{"formula": "ScGaO₃", "sg": "C2/m", "xc": "HSE06", "min[E_CB2(k) − E_CB1(k)] for k near the CBM (HSE06, up to 5 eV) [eV]": 0.67}
{"formula": "Sb₄Cl₁₃F₇", "sg": "P1", "xc": "HSE06", "min[E_CB2(k) − E_CB1(k)] for k near the CBM (HSE06, up to 5 eV) [eV]": 0.89, "limited electron m*_DOS (HSE06) [m0]": 0.819}